crystal & symmetry & method & remark & result \\
\hline
Sc2MoReC4 & P-6m2 & PBEsol & - & cell volume V 85.36 Å³; number of atoms in the cell 8 \\
Cs2RaI4 & C2/m & r2SCAN+rVV10 & - & cell volume V 722.3 Å³; number of formula units Z 2 \\
orthorhombic BiTlO2Br2 & Pmmn & vdW-DF3-opt2 & - & cell volume V (Z = 2) 266.5 Å³; volume per atom 22.21 Å³ \\
tetragonal GaLiTe2 & I4/mcm & r2SCAN & - & cell volume V (16 atoms) 436.8 Å³ \\
LiCdCl3 & C2/m & PET-MAD-S 1.6+D3(BJ) (machine-learned potential) & - & cell volume V 485.1 Å³; number of formula units Z 4 \\
orthorhombic MnI2 & Pnnm & r2SCAN+U+rVV10 & - & cell volume V 201.2 Å³; number of formula units Z 2; volume per atom 33.54 Å³ \\
hexagonal Sn2Al3RhSc3 & P-62m & r2SCAN & - & cell volume V (Z = 1) 175.0 Å³ \\
Cr3Si-type Nb3Sb & - & PBE & - & cell volume V (8 atoms) 148.6 Å³ \\
tetragonal Ba4KSb3O & I4/mcm & r2SCAN+rVV10 & - & cell volume V (Z = 4) 1293 Å³ \\
rhombohedral ZnK4Sb2 & R-3m & HSE06 & - & cell volume V (hexagonal axes, 21 atoms) 914.3 Å³ \\
BaMnGe2 & I4/mmm & PBEsol & - & cell volume V 368.5 Å³; number of formula units Z 4 \\
monoclinic Mg3LiB8C8 & P2 & r2SCAN & - & cell volume V 188.4 Å³; number of formula units Z 1; volume per atom 9.420 Å³ \\
monoclinic Cd3Mg2TeS4 & C2 & r2SCAN & - & cell volume V 521.2 Å³; number of formula units Z 2 \\
MgZn3Cd6S2Te8 & P1 & MACE-MPA-0 (machine-learned potential) & - & cell volume V 640.0 Å³; number of formula units Z 1 \\
YNpH4 & P4/mmm & LDA & - & cell volume V 67.13 Å³; number of atoms in the cell 6 \\
tetragonal ZnCu3Ca2Si4 & P-4m2 & PBEsol & - & cell volume V 160.6 Å³; number of formula units Z 1 \\
triclinic C10H19NO6 & P1 & r2SCAN+rVV10 & - & cell volume V (36 atoms) 268.6 Å³ \\
tetragonal GaSrLiP2 & I-4m2 & RPBE & - & cell volume V 209.2 Å³; number of atoms in the cell 10 \\
tetragonal Ga2FeTe4 & P-42m & PBEsol & not the ground state & cell volume V 204.0 Å³; number of atoms in the cell 7; volume per atom 29.14 Å³ \\
tetragonal WBaO4 & - & HSE06 & - & cell volume V (24 atoms) 407.3 Å³ \\
W5Si3-type V5Si3 & - & PBE & - & cell volume V (Z = 4) 417.6 Å³ \\
monoclinic Al3GaP3As & Pm & PBEsol & - & cell volume V 167.8 Å³; number of formula units Z 1 \\
Ba2IrPd3Sn4 & P-4m2 & r2SCAN & - & cell volume V 241.9 Å³; number of formula units Z 1 \\
RbSm2Ag3Se5 & Cmcm & r2SCAN+rVV10 & - & cell volume V 1143 Å³; number of atoms in the cell 44 \\